| Crystal | Space group | System | Functional | Remark | Result |
|---|---|---|---|---|---|
| 4H-silicon carbide | - | F–C defect pair (F$_\text{C}$–C$_\text{Si}$) | r2SCAN meta-GGA | - | metastable (2−/3−) triple acceptor level above the valence band 2.73 eV |
| Rb$_{2}$NaDyCl$_{6}$ | Fm$\bar{3}$m | - | r2SCAN+rVV10 shifted to the HSE06 gap | - | photon energy hν at the 10 per micron onset of direct absorption 6.82 eV; direct absorption coefficient at 589 nm 0.00 per μm; η$_{max}$ of an ideal 0.5 μm thick solar cell (direct transitions only) 0.0 % |
| BaPt(BO3)2 | R-3 | - | r2SCAN meta-GGA | - | vibrational Helmholtz energy A$_{vib}$ at 50 K 96 meV/atom; vibrational Helmholtz energy A$_{vib}$ at 100 K 94 meV/atom; vibrational Helmholtz energy A$_{vib}$ at 200 K 86 meV/atom; vibrational Helmholtz energy A$_{vib}$ at 298 K 71 meV/atom; vibrational Helmholtz energy A$_{vib}$ at 600 K -4 meV/atom; vibrational Helmholtz energy A$_{vib}$ at 1000 K -154 meV/atom |
| HgBiAs | R3m | - | SG4 | - | DOS near E$_{F}$ (about ±0.2 eV) 0.341 states/eV per atom; Fermi velocity averaged over the Fermi surface 7.829 10⁵ m/s |
| Mn$_{2}$FeCo | I$\bar{4}$m2 | - | SevenNet-0 (machine-learned potential) | - | bulk elastic modulus 194 GPa |
| MnFe$_{3}$ | Pm$\bar{3}$m | - | HSE06 hybrid DFT | without LO-TO splitting | ω$_{max}$(Γ) 289 cm⁻¹ |
| SnSiO4 | Cmmm | (010) surface, 9.7 Å film | r2SCAN meta-GGA | - | surface EA 5.3 eV |
| CuAl$_{2}$(110)/Si$_{2}$CN$_{4}$(100) | - | - | r2SCAN+rVV10 | - | smallest cross-interface atomic separation 1.85 Å; interface dipole -0.23 eV |